First-principles data

## Nb12RhPt3 (Pmmm, #47)
r2SCAN meta-GGA results
bare conduction-electron plasma energy Ep: 2.51 eV
minimum Drude plasma frequency over polarization directions: 2.41 eV
lowest plasmon frequency: 14.02 eV
LSPR quality factor −ε′/ε″ (λ = 633 nm): 0.14
solar-weighted absorptance of an optically thick sample: 32 %
T_lum (film thickness 10 nm): 10 %

## Pb4(CO3)Cl6·H2O (P21/m)
r2SCAN shifted to the HSE06 gap + SOC results
n(0): 2.15
high-frequency dielectric constant ε∞: 4.62
n(589 nm): 2.23
Δn (long-wavelength limit): 0.074
birefringence at 589 nm: 0.083
Abbe number Vd: 19